- ZnInGaO4 (R3m), Ta on In's site: HSE06 (remark: further charges may be stable) charge-state transition level (+2/+1) referenced to the VBM 2.92 eV, charge-state transition level (+2/+1) under the CBM 0.11 eV, charge-state transition level (+1/0) referenced to the VBM 3.00 eV, donor ionization energy (+1/0) 0.03 eV